First-principles data

RbSO4F [P-1] | r²SCAN | electrons per atom (filled shells, F 2p): 5.1 | band centre from the valence band top (filled shells, F 2p): -4.31 eV
In3CrF6 [R-3] | r2SCAN+U | electrons per atom (filled shells, In 5s): 1.6 | band centre from the valence band top (filled shells, In 5s): -2.65 eV | electrons per atom (filled shells, In 5p): 0.7 | band centre from the valence band top (filled shells, In 5p): -4.03 eV | electrons per atom (filled shells, Cr 3d): 3.9 | band centre from the valence band top (filled shells, Cr 3d): -3.73 eV